First-principles data

With HSE06 with spin-orbit coupling where it matters, at 300 K, we obtain for trigonal CaSiTeO6 [P312] a density-of-states mass of the electrons in HSE06 of 0.56 mₑ.